With DFT-PBE, we obtain for Sc7InN8 (P2/m) a cell volume V of 187.6 Å³ and a number of atoms in the cell of 16.

Calculations on La7Se10 (P-1) with DFT-r2SCAN yield a unit cell volume of 578.5 Å³, a number of formula units Z of 1 and a volume per atom of 34.03 Å³.

With MACE-MPA-0 (machine-learned potential), we obtain for ordered CaLaSb<sub>0.75</sub>As<sub>0.25</sub> (Amm2) a volume of the unit cell (24 atoms) of 739.8 Å³ and a volume per atom of 30.83 Å³.

Calculations on ordered Sc<sub>0.625</sub>Ga<sub>0.375</sub>N (Cmmm) with DFT-HSE06 yield a volume of the conventional unit cell of 343.2 Å³ and a number of atoms in the cell of 32.

With vdW-DF2, we obtain for SrPdBi<sub>2</sub>O<sub>6</sub> (R3) a unit cell volume (hexagonal axes) of 490.2 Å³ and a number of atoms in the cell of 30.

Calculations on ordered Hf<sub>0.25</sub>Zr<sub>0.75</sub>RuSb (P-43m) with r2SCAN+SOC yield a cell volume of 250.8 Å³ and a number of atoms in the cell of 12.

With DFT-r2SCAN, we obtain for columbite-type MgNb<sub>2</sub>O<sub>6</sub> a unit-cell volume (Z = 4) of 408.6 Å³.

With PET-OMAD-S (machine-learned potential), we obtain for ordered Mg<sub>0.5</sub>Cd<sub>0.5</sub>Se (I-42d) a unit cell volume of 434.0 Å³ and a number of atoms in the cell of 16.

Calculations on Pb<sub>2</sub>Nb<sub>2</sub>O<sub>3</sub>(SeO<sub>3</sub>)<sub>4</sub> (C2/c) with DFT-HSE06 yield a unit-cell volume of 1472 Å³ and a number of atoms in the cell of 92.

With r2SCAN+rVV10, we obtain for YRh<sub>3</sub>B<sub>2</sub> (P6/mmm) a unit cell volume of 77.88 Å³ and a number of atoms in the cell of 6.

Calculations on MnP-type PdSi (Pnma) with MACE-MPA-0 (machine-learned potential) yield a unit cell volume (8 atoms) of 117.7 Å³.

Calculations on Pb2ZrTiO6 (P4mm) with PBEsol+U yield a unit cell volume (10 atoms) of 135.3 Å³.

With r2SCAN+rVV10, we obtain for RbSbSe<sub>2</sub> (C2/c) a unit cell volume (Z = 4) of 566.4 Å³ and a volume per atom of 35.40 Å³.

Calculations on Re<sub>3</sub>P<sub>4</sub> (C2/m) with DFT-r2SCAN yield a cell volume of 204.0 Å³ and a number of formula units Z of 2.

Calculations on TaFe2B2 (P21/m) with DFT-r2SCAN yield a cell volume (10 atoms) of 99.20 Å³.

Calculations on wurtzite CdO (P6<sub>3</sub>mc) with DFT-PBEsol yield a unit-cell volume (Z = 2) of 65.17 Å³.

Calculations on BaLa<sub>3</sub>Zn<sub>2</sub> (P4mm) with HISS yield a cell volume of 207.2 Å³ and a number of atoms in the cell of 6.

Calculations on CaMg<sub>2</sub>As<sub>2</sub> (P-3m1) with PET-OMat-S (machine-learned potential) yield a unit-cell volume (5 atoms) of 118.8 Å³ and a volume per atom of 23.76 Å³.

Calculations on ZrCuAl (Imma) with DFT-HSE06 yield a unit-cell volume of 196.9 Å³ and a number of formula units Z of 4.

Calculations on Sr<sub>2</sub>BiVO<sub>6</sub> (Cmc2<sub>1</sub>) with DFT-HSE06 yield a conventional cell volume of 669.6 Å³, a number of atoms in the cell of 40 and a volume per atom of 16.74 Å³.

Calculations on Ba<sub>2</sub>BiFeS<sub>5</sub> (Pnma) with PBE0 yield a cell volume (36 atoms) of 982.8 Å³.

Calculations on Mn<sub>5</sub>Ni (P-62m) with DFT-r2SCAN yield a volume of the unit cell (Z = 1) of 62.09 Å³.

Calculations on Cd2BeS2Se (P3m1) with DFT-PBE yield a unit cell volume (Z = 1) of 138.9 Å³ and a volume per atom of 23.15 Å³.

Calculations on SnGeAs2 (I-42d) with DFT (LDA) yield a volume of the conventional unit cell of 375.2 Å³, a number of formula units Z of 4 and a volume per atom of 23.45 Å³.

Calculations on AuScGeO5 (P-1) with DFT-r2SCAN yield a unit cell volume (Z = 2) of 209.9 Å³.

Calculations on rock-salt SrO with PET-MAD-S 1.6 (machine-learned potential) yield a conventional cell volume of 137.7 Å³ and a number of atoms in the cell of 8.

Calculations on ordered Sn<sub>0.5</sub>Ge<sub>0.5</sub>Si<sub>2</sub>N<sub>4</sub> (Pm) with MACE-MPA-0 (machine-learned potential) yield a cell volume V (14 atoms) of 166.6 Å³.

Calculations on Sc<sub>2</sub>NbO<sub>5</sub> (P1) with DFT-r2SCAN yield a volume of the unit cell (Z = 2) of 187.2 Å³.

With DFT-r2SCAN, we obtain for spinel Y<sub>2</sub>CdS<sub>4</sub> a volume of the unit cell of 1422 Å³ and a number of formula units Z of 8.

Calculations on Zr2Ru3Sb2 (R3m) with DFT-r2SCAN yield a unit cell volume (hexagonal axes) of 385.8 Å³, a number of atoms in the cell of 21 and a volume per atom of 18.37 Å³.

Calculations on CsBa<sub>2</sub>Ga<sub>2</sub>F<sub>11</sub> (I4/mmm) with DFT-r2SCAN yield a unit cell volume (Z = 2) of 547.2 Å³.

With MACE-MPA-0 (machine-learned potential), we obtain for C<sub>2</sub>Si (P3m1) a unit cell volume of 54.03 Å³, a number of atoms in the cell of 6 and a volume per atom of 9.004 Å³.